| formula | symmetry | method | result |
|---|---|---|---|
| ordered Sn₀.₅Ge₀.₅O₂ | P2₁/c | r2SCAN+rVV10 | unit cell volume (12 atoms) 126.7 Å³ |
| Ba₄Ge₃O₁₀ | C2/c | PBEsol | unit cell volume (Z = 4) 1127 Å³ |
| MgCd₂S₂Se | Imm2 | r2SCAN+rVV10 | unit-cell volume (Z = 2) 303.3 Å³ |
| NiCu | Amm2 | SevenNet-l3i5 (machine-learned potential) | unit-cell volume (Z = 6) 134.4 Å³ |
| HfSeTe | C2/m | rVV10 | cell volume V 345.9 Å³; number of formula units Z 4; volume per atom 28.83 Å³ |
| CsLi₃TiS₄ | R3m | HSEsol | unit cell volume (hexagonal axes) 705.2 Å³; number of formula units Z 3; volume per atom 26.12 Å³ |
| Ti₂N₂S | I4/mmm | PBEsol | unit cell volume 164.0 Å³; number of atoms in the cell 10; volume per atom 16.40 Å³ |
| Sr₃B₂N₄ | Immm | r2SCAN | unit cell volume 288.7 Å³; number of atoms in the cell 18 |
| Hf₂TiZrN₄ | I-4m2 | PET-MAD-S 1.6 (machine-learned potential) | conventional cell volume 181.2 Å³; number of formula units Z 2 |
| wurtzite indium antimonide | - | PBE | unit cell volume (Z = 2) 146.0 Å³ |
| AgInSi2As4 | I-4 | r2SCAN | conventional cell volume (Z = 2) 376.6 Å³ |
| ZrNbNi2Ge4 | P4mm | PET-OMat-S (machine-learned potential) | cell volume 125.6 Å³; number of atoms in the cell 8 |